[PBEsol+DMFT] Ta2RuAl (space group Immm): Sommerfeld constant = 6.912 mJ/(mol K²)
[r2SCAN+rVV10] 6H-cadmium diiodide (CdI2) (space group P-3m1): heat capacity at constant volume (50 K) = 48.6 J/(mol K), heat capacity at constant volume (100 K) = 66.3 J/(mol K), heat capacity at constant volume (200 K) = 72.6 J/(mol K), heat capacity at constant volume (298 K) = 73.8 J/(mol K), heat capacity at constant volume (600 K) = 74.7 J/(mol K), heat capacity at constant volume (1000 K) = 74.7 J/(mol K); vs measured: CdI2 (α, hexagonal): heat capacity = 80 J/(mol K)
[r2SCAN+rVV10] Hf0.51Sr0.34La0.15Ox glass (remark: a learned potential made the glass): S_vib(300 K) = 2.86 k_B per atom, ZPVE = 58.0 meV per atom
[r2SCAN+rVV10] Y6Te3SeS2 (space group C2/m): E_hull = 38 meV per atom, E_coh per atom = 5.44 eV/atom, D(EF) = 0.30 per eV per atom, bare Sommerfeld coefficient = 8.6 mJ/(mol K²), density ρ = 5.80 g/cc, E_form (SOC) = -1.895 eV/atom
[DFT (r2SCAN)] Ti6PtSb (space group Pm-3): E_hull = 5 meV per atom, E_coh per atom = 5.11 eV/atom, D(EF) = 0.74 per eV per atom, bare Sommerfeld coefficient = 13.92 mJ/(mol K²), density ρ = 7.52 g/cc, E_form (SOC) = -0.567 eV/atom
[DFT (r2SCAN)] SrGa4Sn2 (space group C2/c): E_hull = 120 meV per atom, E_coh per atom = 3.03 eV/atom, D(EF) = 0.23 per eV per atom, bare Sommerfeld coefficient = 3.85 mJ/(mol K²), density ρ = 6.15 g/cc, E_form (SOC) = -0.221 eV/atom
[DFT (r2SCAN)] NbMnPd2 (space group P4/mmm): E_hull = 139 meV per atom, E_coh per atom = 4.77 eV/atom, D(EF) = 0.41 per eV per atom, bare Sommerfeld coefficient = 3.88 mJ/(mol K²), density ρ = 9.85 g/cc
[PET-OMAD, anharmonic (SCPH), at 300 K, on a structure that the potential relaxed and DFT didn't] yttrium copper oxide Y3CuO6 (space group P-1), temperature: 300: volume at room temperature from SCPH with a machine-learned potential = 12.79 Å³/atom, vibrational entropy at 300 K by SCPH in a learned potential = 201 J/(mol K)
[r2SCAN+U] Sr3Ni2O5 (space group Immm): heat capacity at constant volume (50 K) = 31 J/(mol K), heat capacity at constant volume (100 K) = 99 J/(mol K), heat capacity at constant volume (200 K) = 176 J/(mol K), heat capacity at constant volume (298 K) = 209 J/(mol K), heat capacity at constant volume (600 K) = 238 J/(mol K), heat capacity at constant volume (1000 K) = 245 J/(mol K)
[DFT (r2SCAN)] Rb2ZrI6O18 (space group R-3): phonon entropy Sph(50 K) = 92 J/(mol K), phonon entropy Sph(100 K) = 246 J/(mol K), phonon entropy Sph(200 K) = 505 J/(mol K), phonon entropy Sph(298 K) = 699 J/(mol K), phonon entropy Sph(600 K) = 1107 J/(mol K), phonon entropy Sph(1000 K) = 1436 J/(mol K)
[DFT (r2SCAN)] delafossite copper scandium oxide (CuScO2) (space group R-3m): phonon entropy Sph(50 K) = 8.4 J/(mol K), phonon entropy Sph(100 K) = 25.2 J/(mol K), phonon entropy Sph(200 K) = 58.4 J/(mol K), phonon entropy Sph(298 K) = 86.8 J/(mol K), phonon entropy Sph(600 K) = 147.6 J/(mol K), phonon entropy Sph(1000 K) = 196.4 J/(mol K)
[DFT (r2SCAN)] ScTaO4 (scandium orthotantalate) (space group P21/c): lowest zone-center optical phonon frequency (negative if imaginary) = 79.05 1/cm, isotropically averaged linear thermal expansion coefficient (TEC) at room temperature = 4.434 10⁻⁶/K, Gruneisen gamma at room temperature = 1.075, isobaric heat capacity at room temperature = 113.34 J/(mol K), third-law entropy at 298.15 K = 109.26 J/(mol K)
[PBEsol+DMFT] tin molybdenum sulfide SnMoS4 (space group I41md): Sommerfeld constant = 17.658 mJ/(mol K²)
[DFT (r2SCAN)] intermetallic LiPdIn2 (space group Fm-3m): phonon entropy Sph(50 K) = 24.4 J/(mol K), phonon entropy Sph(100 K) = 62.4 J/(mol K), phonon entropy Sph(200 K) = 116.8 J/(mol K), phonon entropy Sph(298 K) = 153.2 J/(mol K), phonon entropy Sph(600 K) = 220.8 J/(mol K), phonon entropy Sph(1000 K) = 271.2 J/(mol K)
[DFT (r2SCAN)] Fe–Co–Zr–B glass (45 at.% Fe, 28 at.% Co, 12 at.% Zr and 15 at.% B) (remark: a learned potential made the glass): S_vib(300 K) = 3.31 k_B per atom, ZPVE = 43.4 meV per atom
[r2SCAN, quasi-harmonic to first order, at constant pressure, with the electrons' part, if any] MgZr(BO3)2 (space group R-3): r2SCAN isobaric heat capacity at room temperature = 158 J/(mol K)
[PBEsol+DMFT] intermetallic MoNi (space group P21/m): Sommerfeld constant = 5.174 mJ/(mol K²)
[DFT (r2SCAN)] intermetallic Ca2Ni3Ir (space group R-3m): E_hull = 0.0 meV per atom, E_coh per atom = 4.48 eV/atom, D(EF) = 0.52 per eV per atom, bare Sommerfeld coefficient = 7.38 mJ/(mol K²), density ρ = 7.93 g/cc, E_form (SOC) = -0.274 eV/atom
[DFT (r2SCAN)] Sc5Ta (space group Amm2): E_hull = 108 meV per atom, E_coh per atom = 4.58 eV/atom, D(EF) = 0.99 per eV per atom, bare Sommerfeld coefficient = 13.98 mJ/(mol K²), density ρ = 4.87 g/cc, E_form (SOC) = 0.104 eV/atom
[PBEsol+DMFT] CoNi4Al5 (space group P3m1), at 8 GPa: Sommerfeld constant = 20.77 mJ/(mol K²)
[DFT-PBEsol] ordered Sn0.125Si0.875 (space group Amm2): lowest zone-center optical phonon frequency (negative if imaginary) = 56.06 1/cm, isotropically averaged linear thermal expansion coefficient (TEC) at room temperature = 2.704 10⁻⁶/K, Gruneisen gamma at room temperature = 0.426, isobaric heat capacity at room temperature = 20.72 J/(mol K), third-law entropy at 298.15 K = 22.70 J/(mol K)
[r2SCAN+U] strontium titanium tantalum oxide Sr3Ti2TaO9 (space group P-3m1): E_hull = 0.0 meV per atom, D(EF) = 0.16 per eV per atom, bare Sommerfeld coefficient = 5.7 mJ/(mol K²), density ρ = 6.10 g/cc, E_form (SOC) = -3.421 eV/atom
[DFT (r2SCAN)] CuK6Si2O8 (space group P-1): heat capacity at constant volume (50 K) = 87 J/(mol K), heat capacity at constant volume (100 K) = 189 J/(mol K), heat capacity at constant volume (200 K) = 286 J/(mol K), heat capacity at constant volume (298 K) = 333 J/(mol K), heat capacity at constant volume (600 K) = 393 J/(mol K), heat capacity at constant volume (1000 K) = 411 J/(mol K)
[DFT (r2SCAN)] copper chromium selenide CuCr5Se8 (space group F-43m): heat capacity at constant volume (50 K) = 94 J/(mol K), heat capacity at constant volume (100 K) = 217 J/(mol K), heat capacity at constant volume (200 K) = 305 J/(mol K), heat capacity at constant volume (298 K) = 328 J/(mol K), heat capacity at constant volume (600 K) = 344 J/(mol K), heat capacity at constant volume (1000 K) = 347 J/(mol K)